Calculated properties

Compound, Space group, Case, Theory, "Rise of the phonon-limited resistivity with temperature at 300 K in r2SCAN, with any correction for spin-orbit coupling [% per K]"
TaYB4, P6/mmm, spin-orbit: if heavy, "Ziman's formula (on r²SCAN's electron-phonon coupling, with PBEsol's spin-orbit correction)", 0.501
IrRhCa, Cmcm, spin-orbit: if heavy, "Ziman's formula (on r²SCAN's electron-phonon coupling, with PBEsol's spin-orbit correction)", 0.355